Simulation summary

Crystal  Space group  Method  Remark  Net magnetic moment [μB per formula unit]
L10 CoFe  -  rVV10  -  4.47
Al₂CoIr  P4/mmm, no. 123  PBE  -  0.27
BaGa₂GeSe₆ (BGGSe)  P1, no. 1  r²SCANh  -  0.00
Nb₃CuO₈  P2₁/c, no. 14  r2SCAN  -  0.00
Al₂ZnGe₃Te₃  C2/m, no. 12  r2SCAN  -  0.00
RuHfTe  F-43m, no. 216  r2SCAN  -  0.00
Na₆O₅PCl  F-43m, no. 216  r²SCAN+rVV10  -  0.00
Ag₉Pt₆F₂  P-31m, no. 162  r2SCAN  -  0.00
Ba₂FeNbO₆ (BFN)  Fm-3m, no. 225  r2SCAN  -  0.00
TiZnNd₂O₆  P2₁/c, no. 14  r2SCAN  4f moments left out  0.00
IrTi₇Hf₁₆O₄₇F  Amm2, no. 38  r²SCANh  -  0.00
Mn₃Al₂Hf  P4/mmm, no. 123  r2SCAN  another spin order may be lower  9.17